Simulation summary

## Ca2AuN (space group Cmcm), (110) surface, 6.8 Å film
GGA-PBEsol results
E_surf: 1.08 J m-2

## HfSbS4 (space group C2/m)
r²SCAN+rVV10 results
C11: 37.5 GPa
C12: 11.8 GPa
C13: 33.0 GPa
C22: 123 GPa
C23: 31.9 GPa
C33: 91.2 GPa

## trigonal praseodymium aluminum silicide (PrAl2Si2) (space group P-3m1, No. 164)
r²SCAN results
density of states at the Fermi level: 0.34 per eV per atom

## monoclinic barium yttrium cobalt oxide (BaY2CoO5) (space group P21/c, No. 14)
r²SCAN+U results
calculated minimum direct energy gap: 2.76 eV
calculated Eg (with SOC): 2.76 eV